First-principles data

r2SCAN predicts that Sr3In [P4/mmm] has a R(450 nm) of 40 %, a R(550 nm) of 62 %, a R(633 nm) of 67 % and a R(650 nm) of 69 %. r2SCAN predicts that BaTb2ZnO5 [Pnma] has a single-crystal elastic constant C44 of 57.8 GPa, a single-crystal elastic constant C55 of 88.2 GPa and a single-crystal elastic constant C66 of 39.0 GPa.